- scandium manganese arsenide ScMn4As2 (space group P42/mnm): r2SCAN magnetic moment 0.00 μB/formula unit
- Cu3K2Ge5O14 (space group P-1): r2SCAN magnetic moment 0.00 μB/formula unit
- CrSi2-type tantalum digermanide: r2SCAN magnetic moment 0.00 μB/formula unit
- FeRuCTe (space group Pmn21): PBEsol (remark: not the ground state) magnetic moment 1.30 μB/formula unit
- Li3CrH2O2 (space group Cmmm): r2SCAN magnetic moment 0.00 μB/formula unit
- Co5SiP2 (space group P4/nmm): r2SCAN+rVV10 (remark: the magnetic order is undecided) magnetic moment 0.11 μB/formula unit
- dysprosium aluminum carbide DyAl3C3 (space group Pnma): r2SCAN+rVV10 (remark: 4f moments left out) magnetic moment 0.00 μB/formula unit
- bismuth mercury telluride Bi2HgTe3 (space group R-3m): r2SCAN+rVV10 magnetic moment 0.00 μB/formula unit
- In2TeO6 (indium tellurate) (space group P321): r2SCANh magnetic moment 0.00 μB/formula unit
- rubidium uranium tungsten oxide Rb2U3WO12 (space group C2/m): r2SCAN+U magnetic moment 0.00 μB/formula unit
- Co7Ge (space group Im-3m): r2SCAN magnetic moment 12.93 μB/formula unit
- Li2GeO3 (lithium metagermanate) (space group Pna21): r2SCAN magnetic moment 0.00 μB/formula unit
- GaTeI (space group P3m1): r2SCAN+rVV10 magnetic moment 0.00 μB/formula unit
- GdRuPd intermetallic (space group Imma): PBEsol (remark: another spin order may be lower) magnetic moment 7.01 μB/formula unit
- silver zinc fluoride AgZn2F5 (space group Cmcm): r2SCAN magnetic moment 0.00 μB/formula unit
- gallium niobium sulfide Ga2Nb3S6 (space group R32): r2SCAN+rVV10 magnetic moment 0.00 μB/formula unit
- strontium ruthenium tin oxide Sr2RuSnO6 (space group Fm-3m): r2SCAN (remark: other calculations of this phase find no net moment) magnetic moment 2.0 μB/formula unit
- Heusler TiCo2Mn (space group Fm-3m): PBE magnetic moment 4.96 μB/formula unit
- Ta3WB4 (space group Amm2): r2SCAN magnetic moment 0.00 μB/formula unit
- FeBaO2H (space group P4/mmm): LDA (remark: another spin order may be lower) magnetic moment 2.77 μB/formula unit
- ilmenite-type NiTiO3: r2SCAN (remark: not the ground state) magnetic moment 2.0 μB/formula unit
- Hf5Nb3 (space group Immm): PBEsol magnetic moment 0.00 μB/formula unit
- Cs4Rb2Co2O5 (space group C2/m): PBE+U magnetic moment 0.00 μB/formula unit
- sodium thallium oxide Na3TlO2 (space group Pnma): r2SCAN magnetic moment 0.00 μB/formula unit
- barium tantalum oxide Ba3Ta4O12 (space group I4/mmm): r2SCAN magnetic moment 0.00 μB/formula unit
- In5As3S3 (space group Cm): r2SCAN+rVV10 magnetic moment 0.00 μB/formula unit
- WReRu intermetallic (space group Cmcm): r2SCAN magnetic moment 0.00 μB/formula unit
- Sn3MoO6 (space group P21): r2SCAN+rVV10 magnetic moment 0.00 μB/formula unit
- bismuth manganese oxide Bi2Mn2O7 (space group I-42d): r2SCAN magnetic moment 0.00 μB/formula unit
- cesium lithium cerium bromide CsLi2CeBr6 (space group R-3): r2SCAN+U magnetic moment 1.0 μB/formula unit
- potassium lithium iron fluoride K2LiFeF6 (space group P4/mmm): r2SCAN+U magnetic moment 0.00 μB/formula unit
- YGaO (space group P4/nmm): r2SCAN+rVV10 magnetic moment 0.00 μB/formula unit